Within r²SCAN+rVV10, orthorhombic ZnGdCsTe₂Se (No. 63) is found to have an a-axis hole effective mass of 0.20 m_e, an effective mass of holes in the b direction of 2.1 m_e and a hole mass parallel to the c-axis of 16 m_e.

orthorhombic Li₄K₂SbAs (No. 25) was studied in r2SCAN, where its a-axis hole effective mass equals 0.20 m_e, its effective mass of holes in the b direction equals 0.96 m_e and its hole mass parallel to the c-axis equals 12 m_e.

Within r²SCAN+rVV10, monoclinic SnSr₂Se₄ (No. 11) is found to have an effective mass of holes in the b direction of 0.24 m_e, an effective hole mass along a direction tilted 4° from the normal to the b–c plane of 2.1 m_e and a mh at 4° to [001] of 2.9 m_e.

orthorhombic YVO₈Se₂ (No. 39) was studied in r2SCAN, where its hole mass parallel to the c-axis equals 1.0 m_e and its effective mass of holes in the b direction equals 1.9 m_e.